[PET-MAD-S 1.6 (machine-learned potential)] Ta5Nb3AlGaGe2 (#1): unit cell volume = 202.2 Å³, number of formula units Z = 1, volume per atom = 16.85 Å³
[r2SCAN] Co6RhPt (#187): unit cell volume = 94.56 Å³, number of atoms in the cell = 8
[PBEsol] SnSi2Ge3 (#119): unit cell volume (12 atoms) = 283.0 Å³
[r²SCAN+rVV10] Zn2GeSe4 (#82): unit cell volume = 327.6 Å³, number of formula units Z = 2, volume per atom = 23.40 Å³
[PBEsol] InGa2TiSb4 (#25): unit cell volume = 244.5 Å³, number of atoms in the cell = 8
[r²SCAN+U+rVV10] FeSeF7 (P-3m1): unit cell volume = 803.5 Å³, number of formula units Z = 6
[r²SCAN+U] LiMn(CO3)2 (#2): unit cell volume (Z = 1) = 93.00 Å³, volume per atom = 9.300 Å³
[AM05+U] BeZn3Se4 (#215): unit cell volume (Z = 1) = 164.0 Å³, volume per atom = 20.51 Å³
[HSE06] W2Cr3Si (#38): unit cell volume = 154.9 Å³, number of formula units Z = 2
[PET-OMat-S (machine-learned potential)] Cs2Li4UO6 (#164): unit cell volume (Z = 1) = 197.5 Å³
[PET-OMAD-S+D3(BJ) (machine-learned potential)] CuAu-ordered Ga2SbAs: unit cell volume = 98.61 Å³, number of formula units Z = 1
[MACE-MPA-0+D3(BJ) (machine-learned potential)] AlGaP2O8 (#5): unit cell volume = 342.9 Å³, number of formula units Z = 2
[r²SCAN+rVV10] Zr3CO4 (#63): unit cell volume = 459.8 Å³, number of formula units Z = 4
[PBEsol] Rh2Pt (#12): unit cell volume (12 atoms) = 168.1 Å³, volume per atom = 14.01 Å³
[MACE-MPA-0 (machine-learned potential)] UAs2O6 (#164): unit cell volume = 109.5 Å³, number of atoms in the cell = 9
[rVV10] Ti2S4Br3Cl (#1): unit cell volume = 237.5 Å³, number of atoms in the cell = 10
[mBEEF] Ta2C (P-31m): unit cell volume (9 atoms) = 121.1 Å³
[LDA] bcc Ca: unit cell volume = 73.91 Å³, number of atoms in the cell = 2
[MACE-MPA-0+D3(BJ) (machine-learned potential)] In3GaSe3S (#156): unit cell volume = 225.7 Å³, number of formula units Z = 1
[HSE06] PtAs2 (#15): unit cell volume = 239.6 Å³, number of formula units Z = 4, volume per atom = 19.97 Å³
[PBE+D3(BJ)] Al2CO (Ima2): unit cell volume = 363.7 Å³, number of atoms in the cell = 32, volume per atom = 11.37 Å³
[PBEsol] In4GaP4As (#160): unit cell volume (hexagonal axes) = 746.2 Å³, number of formula units Z = 3
[HSE06] Be2Ge2P3Sb (C2): unit cell volume (16 atoms) = 304.9 Å³
[LDA] Au2PbSnS5 (#156): unit cell volume = 180.1 Å³, number of atoms in the cell = 9, volume per atom = 20.01 Å³
[HSE06] NaTl2AlF6 (#225): unit cell volume (Z = 4) = 596.1 Å³
[SCAN] rock-salt YBi (Fm-3m): unit cell volume (Z = 4) = 247.5 Å³
[PBEsol] Sn2Cd2SeTe3 (Pm): unit cell volume = 259.3 Å³, number of formula units Z = 1
[r²SCAN+rVV10] HgCdS2 (#33): unit cell volume = 405.1 Å³, number of formula units Z = 4, volume per atom = 25.32 Å³
[rev-vdW-DF2] ordered SnSe0.5Te1.5 (#44): unit cell volume (24 atoms) = 767.5 Å³, volume per atom = 31.98 Å³
[LAK] LiV3O8 (#11): unit cell volume (24 atoms) = 272.4 Å³
[optB88-vdW] chalcopyrite AgInTe2: unit cell volume (16 atoms) = 559.3 Å³, volume per atom = 34.95 Å³
[MACE-MPA-0 (machine-learned potential)] GeS2 (#122): unit cell volume = 304.1 Å³, number of atoms in the cell = 12, volume per atom = 25.34 Å³